Simulation summary

Crystal  Space group  Case  Theory  Band gap of the bands used, in HSE06 with spin-orbit coupling, negative for an overlap [eV]
AsGePZn  I2₁2₁2₁  temperature: 900, bands: hse06, doping: 19  r2SCAN's bands fitted to HSE06's (with spin-orbit coupling)  1.62